formula, symmetry, system, functional, "phonon ⟨Γ/ω⟩ at 300 K (HSE06, BTE) [%]", off-diagonal share of the lattice thermal conductivity at 300 K in an HSE06 BTE calculation [%]
Ag2CuGeO4, C2/m, temperature: 300, Boltzmann equation in the hybrid HSE06, 1.23, 1.50